Sr3Pd7Ga2 (#166) / r²SCAN / colour CIELAB (L*): 80 / colour CIELAB (a*): -2 / colour CIELAB (b*): 6 / colour CIELAB (C*): 6
Ca3Co4Ga4 (#217) / r²SCAN / colour CIELAB (L*): 76 / colour CIELAB (a*): 3 / colour CIELAB (b*): 2 / colour CIELAB (C*): 3
Pd4Cu2B (#12) / r²SCAN / colour CIELAB (L*): 81 / colour CIELAB (a*): 1 / colour CIELAB (b*): 8 / colour CIELAB (C*): 8
TaW2Mo3 (#123) / r²SCAN / colour CIELAB (L*): 78 / colour CIELAB (a*): 3 / colour CIELAB (b*): -1 / colour CIELAB (C*): 4
La2Ru2Zn2C (#12) / r²SCAN / colour CIELAB (L*): 78 / colour CIELAB (a*): 0.00 / colour CIELAB (b*): -1 / colour CIELAB (C*): 1
HfRhAu2 (#129) / r²SCAN / colour CIELAB (L*): 74 / colour CIELAB (a*): -1 / colour CIELAB (b*): -5 / colour CIELAB (C*): 5
Y2Pt3AuAl4 (#115) / r²SCAN / colour CIELAB (L*): 82 / colour CIELAB (a*): 0.00 / colour CIELAB (b*): 9 / colour CIELAB (C*): 9
BaRhSn (#198) / r²SCAN / colour CIELAB (L*): 76 / colour CIELAB (a*): 0.00 / colour CIELAB (b*): 7 / colour CIELAB (C*): 7
BaFeAl3 (#221) / r²SCAN / colour CIELAB (L*): 77 / colour CIELAB (a*): -5 / colour CIELAB (b*): 5 / colour CIELAB (C*): 7
CaNi9Si3 (#12) / r²SCAN / colour CIELAB (L*): 82 / colour CIELAB (a*): 0.00 / colour CIELAB (b*): 5 / colour CIELAB (C*): 5
La6S5 (#12) / r2SCAN+rVV10 / colour CIELAB (L*): 71 / colour CIELAB (a*): 3 / colour CIELAB (b*): 26 / colour CIELAB (C*): 26
Pt3Sn2Bi (Cmcm) / r²SCAN / colour CIELAB (L*): 84 / colour CIELAB (a*): -1 / colour CIELAB (b*): 7 / colour CIELAB (C*): 7
Mg17In12 (#217) / r²SCAN / colour CIELAB (L*): 94 / colour CIELAB (a*): 0.00 / colour CIELAB (b*): 0.00 / colour CIELAB (C*): 1
CeMg3 (#225) / r²SCAN / colour CIELAB (L*): 81 / colour CIELAB (a*): 1 / colour CIELAB (b*): 0.00 / colour CIELAB (C*): 1
SrLaAu2 (Amm2) / r²SCAN / colour CIELAB (L*): 77 / colour CIELAB (a*): 1 / colour CIELAB (b*): 16 / colour CIELAB (C*): 16
platinum ditelluride (#63) / r2SCAN+rVV10 / colour CIELAB (L*): 84 / colour CIELAB (a*): 0.00 / colour CIELAB (b*): 2 / colour CIELAB (C*): 2